With r²SCAN, we obtain for chalcopyrite silver aluminium telluride a cell volume (Z = 4) of 491.7 Å³.